Simulation summary

r²SCAN+rVV10 shifted to the HSE06 gap predicts that Cu2GeF8 [C2/m] has a refractive index at long wavelengths of 1.50, an electronic permittivity of 2.24, a refractive index at 589 nm of 1.51, a birefringence at long wavelengths of 0.087, a birefringence at 589 nm of 0.093 and a Abbe number of 68.
r2SCAN predicts that an Y4Hf5N10(001) slab [C2/m] has a surface energy of 1.43 J/m².